BaRuTeO6 (P312), at 600 K / r2SCAN / lattice thermal conductivity 2.7 W m⁻¹ K⁻¹ / isotopically pure lattice thermal conductivity 2.7 W m⁻¹ K⁻¹ / lattice thermal conductivity κ_L for 100 nm grains 2.3 W m⁻¹ K⁻¹ / lattice thermal diffusivity 1.1 mm²/s / C_V per unit volume 2.49 MJ/(m³ K) / anharmonic phonon linewidth as a percentage of phonon frequency (weighted by heat capacity) 3.7
Mn3Ni12Sb (P4/mmm) / r2SCAN / Mn 3d projected DOS at the Fermi level (states/eV per Mn atom) 0.18 / Ni 3d projected DOS at the Fermi level (states/eV per Ni atom) 0.50 / Sb 5s projected DOS at the Fermi level (states/eV per Sb atom) 0.042 / Sb 5p projected DOS at the Fermi level (states/eV per Sb atom) 0.27
TiCuAl2 (Fm-3m) / PBEsol+DMFT / maximum long-time d-shell magnetic moment in the paramagnetic phase 0.584 Bohr magnetons / maximum instantaneous local moment of a d shell 1.791 Bohr magnetons / quasiparticle mass enhancement 1.444
cubic SrTiO3(100) on a trigonal AgScSe2(10-14) substrate / r²SCAN+rVV10 with HSE06 band edges / valence band lineup (SrTiO3 measured from AgScSe2) -3.00 eV / conduction band lineup (SrTiO3 measured from AgScSe2) -1.01 eV
RbYbP4O12 (P21/c) / r2SCAN / Yb-site μ_spin magnitude (incl. SOC) 0.89 Bohr magnetons / net spin moment with SOC 0.92 μB per formula unit
In2S3 (I41md) / r²SCAN and r²SCAN+rVV10 / electronic contribution to the dielectric constant 4.44 / ionic dielectric constant 2.97 / real part of the refractive index 2.11 / double refraction 0.033 / sub-bandgap reflectance 0.127 / α_e 19.0 Å³ per formula unit; vs lab value: In2S3 (β, I41/amd): electronic permittivity 6.5 (300 K, n-type); In2S3 (γ, P-3m1): refractive index 3.06 (300 K, As-doped)
C10H11N3O2 (P-1) / r²SCAN+rVV10 / N 2p electron count per atom (filled states) 3.0 / N 2p-band center vs. VBM (occupied states) -5.28 eV
AlVAsO6 (P42nm) / r²SCAN+U and HSE06 (remark: signs depend on the cell's orientation) / d15 -2.0 pC/N / d31 -0.4 pC/N / d33 0.8 pC/N
Mg3PdAl3Ge2 (P-62m) / r2SCAN / G 46.1 GPa / elastic modulus 117 GPa / Poisson's coefficient ν 0.27 / mass per unit volume 4.27 g/cm³ / bulk modulus 84.1 GPa / universal elastic anisotropy index 0.01
Cs3PaTe4 (Cmmm) / r²SCAN+rVV10 shifted to the HSE06 gap / long-wavelength index of refraction 2.35 / electronic contribution to the dielectric constant 5.54 / refractive index n (λ = 589 nm) 2.75 / birefringence in the long-wavelength limit 0.240 / Δn at 589 nm 0.395 / direct absorption onset at α = 1 μm⁻¹ 1.80 eV
Rh5Ga2Si (Pbam) / r2SCAN / compression modulus 226 GPa
Ti5Sn3 (P63/mcm) / r2SCAN / mass per unit volume 6.51 g/cm³ / energy above the lowest-energy combination of other phases -1 meV/atom / E_coh per atom 4.54 eV per atom / DOS at E_F 0.67 per eV per atom
(60-1) SrBi2O4 surface (C2/m), terminated by Bi over O (out of 4 O), half a plane of O, Bi, Sr, Bi, half a plane of O, 3 O (out of 4 O), Bi and Sr, from the bulk band edges / HSE06 / surface electron affinity 1.80 eV
zirconia, (110)-oriented slab, about 7 Å thick / HSE06 / electron affinity 1.57 eV
Cd3SSeTe (Imm2) / MACE-MPA-0 (machine-learned potential) / G_Hill 13.75 GPa / Young's modulus (Voigt–Reuss–Hill average) 37.08 GPa / Hill-averaged Poisson ratio 0.348 / longitudinal wave velocity of the polycrystalline aggregate 3.380 km s⁻¹ / isotropic aggregate V_S 1.630 km s⁻¹ / θ_D from elastic constants 174.0 K
TaTi4CN4 (P3m1) / r2SCAN / net magnetization 0.19 μB per atom
In3AlN3Sb (P3m1) / rev-vdW-DF2 / density of states within about 0.2 eV of the Fermi energy 0.238 states/eV per atom
BiSiTe3 (P-31m) / HSE06+SOC / σ/τ at zero doping and T = 300 K 0.00099 ×10¹⁸ per Ω m s / σ/τ at zero doping and T = 600 K 0.080 ×10¹⁸ per Ω m s / σ/τ at zero doping and T = 900 K 0.47 ×10¹⁸ per Ω m s
Pb3ZrTi2O9 (Cm), Tl incorporated on the Pb sublattice (Tl_{Pb}), site 2a at 0.33 0 0.33, in the growth that favours it most / r²SCAN with HSE06 band edges (remark: further charges may be stable) / formation energy with the Fermi level at midgap -0.04 eV
Mn5Fe2Pt3 (P4/mmm) / PBEsol+DMFT / calculated energy band gap 0.00 eV
(210) NiHfF6 surface (Fm-3m), terminated by F (out of NiHfF4) over half a plane of F, NiHfF3 (out of NiHfF4) and 2 F / r²SCAN+U / surface relaxation Δz of the outer F atoms (relative to the slab center, outward positive) -0.02 angstrom
C11H14CuN4O7 (P-1) / r²SCAN+rVV10 / atomic volume 8.8 Å³/atom
CrRu5Ga4 (P4/mmm) / r2SCAN / maximum integrated spin magnetization within an atomic sphere 2.05 Bohr magnetons
Li2SeO4·H2O (P21) / r²SCAN shifted to the HSE06 gap / index of refraction at 589 nm along a principal axis tilted 44° from a 1.56 / 589 nm refractive index for polarization 26° off the c-axis 1.58 / refractive index for 589 nm light polarised parallel to the b-axis 1.58